Simulation summary

Ba7Pd(BO3)6 (R-3)
functional: r2SCAN
bulk elastic modulus: 71 GPa

HfZrNb2Si2 (I4mm)
functional: r2SCAN
bulk elastic modulus: 159 GPa